DFT results

Compound & Symmetry & Functional & Result \\
\hline
Au1 Li2 Sn1 & #216 & DFT (r2SCAN) & unit cell volume 271.5 Å³; number of atoms in the cell 16; volume per atom 16.97 Å³ \\
Ca1 Cu1 Sc1 Te3 & #62 & r2SCAN+rVV10 & volume of the unit cell (24 atoms) 641.0 Å³ \\
GaAlAs2 & Cm & PET-MAD-S 1.6 (machine-learned potential) & unit cell volume (24 atoms) 549.5 Å³ \\
CsCl-type ScCu & - & revTPSS & volume of the conventional unit cell (2 atoms) 33.32 Å³ \\
Mo1 S2 Se2 V1 & #156 & PBE+D3(BJ) & unit cell volume (Z = 1) 108.5 Å³; volume per atom 18.09 Å³ \\
Mg1 Pb2 S1 Se1 Te1 & #8 & DFT (PBEsol) & volume of the conventional unit cell 640.0 Å³; number of atoms in the cell 24 \\
S2 Se4 Sn2 Zr1 & #12 & PET-OMAD-S+D3(BJ) (machine-learned potential) & conventional cell volume (Z = 2) 410.0 Å³ \\
As3 Fe5 Sr1 & #63 & DFT (r2SCAN) & cell volume V (Z = 4) 599.0 Å³ \\
Na1 Rb1 S1 & #129 & hybrid DFT (HSE06) & conventional cell volume (6 atoms) 167.9 Å³ \\
Co2NiSi6 & Immm & CHGNet 0.3.0 (machine-learned potential) & unit-cell volume 232.7 Å³; number of formula units Z 2 \\
Ag1 Cl2 Cu1 & #160 & PET-OMAD-S (machine-learned potential) & unit cell volume (hexagonal axes) 255.1 Å³; number of formula units Z 3 \\
Li2 Nb1 O6 Sb1 & #2 & DFT (r2SCAN) & conventional cell volume (Z = 2) 231.6 Å³ \\
Bi1 H6 In1 & #139 & MACE-MPA-0 (machine-learned potential) & volume of the conventional unit cell (16 atoms) 261.8 Å³ \\
Al1 In1 N3 Y1 & #8 & DFT (PBE) & unit cell volume (Z = 4) 351.9 Å³ \\
Na2 Tl1 & #164 & DFT (r2SCAN) & unit cell volume (Z = 1) 94.02 Å³; volume per atom 31.34 Å³ \\
BaIrAl2In2 & Pmc21 & PET-OMat-S (machine-learned potential) & conventional cell volume (12 atoms) 288.0 Å³ \\
B4 Sc1 W2 & #71 & optB88-vdW & cell volume (14 atoms) 140.9 Å³ \\
Be2 Li1 Na1 P2 & #164 & PET-OMAD-S (machine-learned potential) & volume of the conventional unit cell 91.18 Å³; number of formula units Z 1 \\
Ca2GaPN4 & Pmn21 & hybrid DFT (HSE06) & unit cell volume (16 atoms) 210.1 Å³ \\
B4 N4 Rb1 & #164 & r2SCAN+rVV10 & conventional cell volume (18 atoms) 325.1 Å³ \\
Ge1 O4 Si1 & #4 & SevenNet-0 (machine-learned potential) & unit cell volume 194.4 Å³; number of formula units Z 2 \\
Ca1 O3 Zn2 & #156 & MACE-MPA-0+D3(BJ) (machine-learned potential) & unit-cell volume (6 atoms) 83.42 Å³ \\
C2 Ga1 K1 O6 & #148 & DFT (r2SCAN) & volume of the conventional unit cell (hexagonal axes) 357.1 Å³; number of atoms in the cell 30 \\
Zr2Pt4AlSi3 & P-4m2 & DFT (r2SCAN) & unit cell volume 163.2 Å³; number of atoms in the cell 10 \\
HfTiTe4 & C2/m & BEEF-vdW & unit cell volume 365.7 Å³; number of formula units Z 2 \\
Mo2Al3 & I4/mmm & DFT (r2SCAN) & cell volume V 152.6 Å³; number of formula units Z 2; volume per atom 15.26 Å³ \\
Al1 Ga2 P3 & #44 & PET-OMAD-S (machine-learned potential) & unit cell volume (Z = 2) 242.8 Å³ \\
Co2 Fe3 V3 & #115 & DFT (PBEsol) & unit cell volume (8 atoms) 90.75 Å³ \\
fluorite-type SnO2 & Fm-3m & DFT (PBE) & volume of the conventional unit cell (Z = 4) 136.5 Å³ \\
CsMn2P6O18 & P-1 & PBE+U & volume of the unit cell 415.5 Å³; number of formula units Z 1 \\
Fe9O10 & P-1 & r2SCAN+U & unit cell volume (19 atoms) 201.0 Å³; volume per atom 10.58 Å³ \\
Ag2 Hf1 O5 Si1 & #129 & DFT (r2SCAN) & unit cell volume 241.9 Å³; number of atoms in the cell 18 \\